Calculations on NbTcO4 (I41md) with r²SCAN yield a cell volume per atom of 11.3 Å3/atom.
Calculations on Sr3Ir3Ga8 (Immm) with r²SCAN yield an unscreened intraband plasma energy of 3.38 eV, a minimum unscreened plasma energy over polarizations of 3.05 eV, a lowest plasmon energy of 13.83 eV, a quasi-static Q_LSPR (−ε1/ε2) at 633 nm of 0.01, a solar energy absorption of an opaque layer of 44 % and a VLT (10 nm film) of 26 %.
With r²SCAN, we obtain for Co3Ge (Fm-3m) an imaginary part of the dielectric constant due to interband transitions at 0.5 eV of 6.7, an imaginary part of the dielectric constant due to interband transitions at 0.75 eV of 7.7, an imaginary part of the dielectric constant due to interband transitions at 1 eV of 13, an imaginary part of the dielectric constant due to interband transitions at 1.25 eV of 6.4, an imaginary part of the dielectric constant due to interband transitions at 1.5 eV of 16 and an imaginary part of the dielectric constant due to interband transitions at 2 eV of 30.
Calculations on Ti2NiIr9 (P4/mmm) with r²SCAN yield a computed Eg of 0.00 eV.
With r²SCAN, we obtain for Ca6GaSn2 (P-62m) a plasma energy of 2.58 eV, a r.m.s. Fermi speed of 5.26 ×10⁵ m/s, a product of resistivity and mean free path of 40.3 ×10⁻¹⁶ Ω m², a minimum unscreened plasma frequency of 0.31 eV, a max. plasma freq. of 4.44 eV and a product of resistivity and electron mean free path along the most favourable axis of 13.6 ×10⁻¹⁶ Ω m².
With r2SCAN+U shifted to the HSE06 gap, we obtain for Ti3O4 (Fmm2) a computed optical absorption onset relative to Eg of 0.88 eV, an absorption threshold for vertical transitions at α = 10 μm⁻¹ of 1.73 eV, an α_dir(589 nm) of 76 per μm and a photovoltaic efficiency limit of a 0.5 μm film from direct optical transitions of 10.7 %.
Calculations on CrPt8Ga2 (C2/m) with r²SCAN yield an abs(CQ) for Ga of 22.8 MHz and a highest pure quadrupole resonance frequency of gallium of 11.8 MHz.
With r2SCAN with spin–orbit coupling, we obtain for valence-band holes in delafossite silver indium oxide (R-3m) (remark: The undoped crystal's own electrons and holes change the coefficient by 10 μV/K or more up to 10¹⁸ per cm³ at 600 K and up to 10¹⁹ at 900 K, and the second set's often at heavier doping and lower temperature too. Those values, of which some even have their sign reversed, hang on the gap, and on giving electrons and holes the same relaxation time. r2SCAN usually makes a gap too narrow. HSE06 gives these bands a gap of 1.61 eV) a Seebeck coefficient α for a doping density of 1e+18/cm³ at 300 K of 738 μV K⁻¹, a Seebeck coefficient α for a doping density of 1e+19/cm³ at 300 K of 540 μV K⁻¹, a Seebeck coefficient α for a doping density of 1e+20/cm³ at 300 K of 342 μV K⁻¹ and a Seebeck coefficient α for a doping density of 1e+21/cm³ at 300 K of 149 μV K⁻¹.